First-principles data

With PBE, we obtain for N$_{4}$NbTi$_{2}$Zr (Cmmm, #65) a unit cell volume of 171.1 Å³ and a number of formula units Z of 2.

With PBE+D3(BJ), we obtain for AlBNP (P-6m2) a conventional cell volume (Z = 1) of 59.84 Å³ and a volume per atom of 14.96 Å³.

Calculations on trigonal lithium niobate with r²SCAN yield a conventional cell volume (hexagonal axes, Z = 6) of 317.4 Å³.

With PBE, we obtain for Cs$_{3}$Pr$_{2}$Te$_{5}$ (Pmm2, #25) a cell volume (20 atoms) of 905.4 Å³.

Calculations on BiLa$_{2}$ (I4/mmm, #139) with r²SCAN yield a unit cell volume (12 atoms) of 414.1 Å³.

Calculations on Au$_{3}$Cu$_{2}$ (P$\bar{3}$m1, #164) with BEEF-vdW yield a volume of the unit cell of 87.78 Å³ and a number of formula units Z of 1.

With HSE03, we obtain for LaCoIn6 (P4/mmm) a conventional cell volume (Z = 1) of 193.8 Å³.

Calculations on InMgO$_{5}$P (P2$_{1}$/c, #14) with PBEsol yield a cell volume V (Z = 4) of 411.1 Å³ and a volume per atom of 12.85 Å³.

Calculations on Cu$_{2}$MoPt$_{3}$ (P4/mmm, #123) with EAM (force field) yield a volume of the conventional unit cell of 82.89 Å³, a number of formula units Z of 1 and a volume per atom of 13.82 Å³.

Calculations on zinc aluminate spinel (Fd$\bar{3}$m, #227) with LAK yield a unit cell volume of 536.5 Å³ and a number of atoms in the cell of 56.

With r2SCAN+U, we obtain for CuO (P6222) a unit cell volume of 58.86 Å³ and a number of atoms in the cell of 6.

With PBE, we obtain for ScInAlN3 (Imm2) a cell volume V of 133.2 Å³ and a number of atoms in the cell of 12.